Compound & Symmetry & Case & Method & Lowest optical phonon at the zone centre (negative if imaginary) [cm⁻¹] \\
\hline
nitratine (NaNO3) & R-3c & - & r2SCAN meta-GGA & 64.30 \\
ZrZnSn2 & P4/mmm & on the lattice of ZrZnAl2 & HSE06 hybrid DFT & 124.4 \\